First-principles data

r²SCAN run on YPdPt2 (P4/mmm) finished: mean atoms-in-molecules (AIM) basin volume for Y = 12.5 Å³, mean atoms-in-molecules (AIM) basin volume for Pd = 16.9 Å³, mean atoms-in-molecules (AIM) basin volume for Pt = 19.7 Å³
mBEEF run on TaNbIr6 (P-3m1), 2/2 superlattice finished: N(E) within ~0.4 eV of E_F = 0.363 states/eV per atom
PET-OMat-S (machine-learned potential) run on Ba2HfMnO6 (Fm-3m) (remark: not the ground state) finished: longitudinal wave speed c_L in a polycrystal = 6.218 km/s, speed of sound (shear waves, polycrystal) = 3.716 km/s, Debye temperature from elastic constants = 514.4 K
r²SCAN run on Pd3Au4Zn2 (C2/m) finished: volume = 16.4 Å^3/atom